First-principles data

| Crystal | Space group | Theory | Result |
|---|---|---|---|
| LiSnO3 | No. 99 | SevenNet-0 (machine-learned potential) | volume of the conventional unit cell 68.56 Å³; number of atoms in the cell 5 |
| CuHg2GaTe4 | Pmn21 | r2SCAN+rVV10 | unit-cell volume (Z = 2) 490.2 Å³ |
| Ti3CN2 | No. 139 | DFT (PBEsol) | cell volume (12 atoms) 113.9 Å³; volume per atom 9.495 Å³ |
| Zr4AgAl3 | No. 47 | SOGGA | unit cell volume 150.2 Å³; number of atoms in the cell 8 |
| Hf4Nb3 | Imm2 | PET-OMat-S (machine-learned potential) | unit cell volume 289.5 Å³; number of formula units Z 2 |
| Eu4PtPd | No. 12 | r2SCAN meta-GGA | conventional cell volume (12 atoms) 416.3 Å³ |
| ThMgAl | No. 189 | r2SCAN meta-GGA | conventional cell volume (9 atoms) 225.2 Å³ |
| InSbSe2 | C2/m | DFT (PBEsol) | cell volume 473.8 Å³; number of formula units Z 4 |
| TaNi6Cd | No. 123 | r2SCAN+rVV10 | conventional cell volume (Z = 1) 96.56 Å³ |
| SrFe3NiB | P6/mmm | DFT (PBE) | unit cell volume 166.2 Å³; number of formula units Z 2 |
| ordered Hf0.5Ti0.5O2 | No. 4 | PET-OMat-S (machine-learned potential) | unit-cell volume 129.7 Å³; number of atoms in the cell 12 |
| baddeleyite (ZrO2) | - | rVV10 | volume of the conventional unit cell (12 atoms) 146.2 Å³; volume per atom 12.18 Å³ |
| K2Sr2Mg5Ti2Sb6TeO30 | No. 146 | r2SCAN+rVV10 | unit cell volume (hexagonal axes, 144 atoms) 1839 Å³; volume per atom 12.77 Å³ |
| Hg2Be2SeTe3 | P3m1 | r2SCAN meta-GGA | conventional cell volume 219.4 Å³; number of atoms in the cell 8 |
| TlKIn2O2 | No. 8 | MACE-MPA-0 (machine-learned potential) | unit-cell volume 285.9 Å³; number of atoms in the cell 12; volume per atom 23.82 Å³ |
| SrSc2HfGe2 | No. 107 | SevenNet-l3i5 (machine-learned potential) | volume of the unit cell 283.2 Å³; number of atoms in the cell 12 |